With PBEsol+DMFT, we obtain for Mn8CrVHf6 in I4/mmm, tetragonal (with the lattice vectors of Ti6VCrMn8) a Sommerfeld parameter γ of 41.15 mJ/(mol K²). With PBEsol+DMFT, we obtain for Al8Co4Rh3Ir in P4/mmm, tetragonal a Sommerfeld parameter γ of 21.28 mJ/(mol K²).